{"compound": "LaPt2Al", "space_group": "P63/mmc", "method": "DFT (r2SCAN)", "unit cell volume [Å³]": 166.7, "number of formula units Z": 2}
{"compound": "LiYZnP2", "space_group": "P3m1", "method": "DFT (r2SCAN)", "cell volume V (Z = 1) [Å³]": 92.40}